Computed values

| Compound | Space group | Theory | Result |
|---|---|---|---|
| monoclinic C₁₅H₁₉NO₃ | P2₁ | r2SCAN+rVV10 | volume of the unit cell 627.8 Å³; number of atoms in the cell 76 |
| monoclinic CaF₁₂Sb₂ | C2 | r2SCAN+D3(BJ) | conventional cell volume 431.6 Å³; number of atoms in the cell 30 |
| monoclinic Al₆GaP₇ | Cm | PBEsol | conventional cell volume 571.8 Å³; number of formula units Z 2 |
| orthorhombic silver aluminium telluride | Pna2₁ | MACE-MPA-0 (machine-learned potential) | unit cell volume 507.6 Å³; number of formula units Z 4; volume per atom 31.72 Å³ |